We ran HSE06 on Sc6VO12 in R-3, No. 148 and found that its largest sphere-integrated O moment magnitude is 0.16 Bohr magnetons and its largest sphere-integrated V moment magnitude is 0.11 Bohr magnetons.
When CoPt3O6 in Cmmm is calculated with HSE06, the largest sphere-integrated Co moment magnitude is 2.68 Bohr magnetons.
When Sr2FeAmO6 in Fm-3m, No. 225 is calculated with HSE06, the largest sphere-integrated Am moment magnitude is 4.15 Bohr magnetons and the largest sphere-integrated Fe moment magnitude is 3.92 Bohr magnetons.
We ran HSE06 on Rb3Fe2I8 in P1, No. 1 and found that its largest sphere-integrated Fe moment magnitude is 3.88 Bohr magnetons and its largest sphere-integrated I moment magnitude is 0.13 Bohr magnetons.